DFT results

With DFT (r2SCAN), we obtain for monoclinic Cr<sub>2</sub>MnZnF<sub>8</sub> in C2/m, #12 (remark: not the ground state) a conduction-band effective mass of 0.69 mₑ.
Calculations on monoclinic Zn<sub>2</sub>MnSiO<sub>6</sub> in P2<sub>1</sub>, #4 with r2SCAN+U yield a conduction-band effective mass of 3.10 mₑ.
Calculations on rhombohedral NiCdF<sub>6</sub> in R-3, #148 with rMS-RPBEl yield a conduction-band effective mass of 3.68 mₑ.
With r2SCAN+U, we obtain for cubic K<sub>2</sub>LiVF<sub>6</sub> in Fm-3m, #225 a conduction-band effective mass of 23.00 mₑ.